Th2MnIr2 (Immm); DFT-r2SCAN; unit cell volume (10 atoms) 216.6 Å³
Ni1 P1 Ru1 (F-43m, #216); DFT-HSE06; conventional cell volume (12 atoms) 150.4 Å³
Ni2·H2O (Cmm2, #35); r2SCAN+rVV10; unit cell volume (Z = 32) 1291 Å³
Cu2 Ta1 Ti1 (Pmmm, #47); PET-OMat-S (machine-learned potential); unit cell volume 58.75 Å³; number of atoms in the cell 4; volume per atom 14.69 Å³
Ag8SnSe6 (Pmn21); rVV10; unit cell volume (30 atoms) 722.4 Å³
In1 Nb3 (P63/mmc, #194); MACE-MPA-0 (machine-learned potential); cell volume V (8 atoms) 151.9 Å³; volume per atom 18.99 Å³
Ga1 N2 Sc1 (Fd-3m, #227); DFT-PBEsol; volume of the conventional unit cell 660.0 Å³; number of formula units Z 16
Fe5 Mn1 Pd1 Pt1 (Amm2, #38); GAM (remark: doubtful: it relaxed to a cell whose proportions differ from the given one's by over 8%); conventional cell volume (16 atoms) 221.5 Å³
Cd4 La1 Li1 (Pmma, #51); PET-OMAD-S (machine-learned potential); conventional cell volume (Z = 2) 268.0 Å³; volume per atom 22.33 Å³
O3 W1 (Cmcm, #63); DFT-r2SCAN; unit-cell volume (Z = 4) 223.7 Å³; volume per atom 13.98 Å³
Cd1 S2 Te2 Zn3 (Amm2, #38); DFT-PBEsol; cell volume V 395.2 Å³; number of atoms in the cell 16
CaAlSiN3 (P21); r2SCAN+rVV10; unit cell volume 139.6 Å³; number of atoms in the cell 12
rock salt SrSe (Fm-3m, #225); DFT-PBEsol; cell volume V 239.0 Å³; number of atoms in the cell 8; volume per atom 29.88 Å³
Li2Cu2CrTe4 (C2/m); DFT-r2SCAN; conventional cell volume 409.8 Å³; number of formula units Z 2
Ga1 In1 N3 Y1 (Cc, #9); DFT-PBE; unit cell volume (Z = 4) 361.5 Å³
F7 Lu1 Rb1 Y1 (Amm2, #38); DFT-PBEsol; volume of the conventional unit cell (20 atoms) 333.2 Å³; volume per atom 16.66 Å³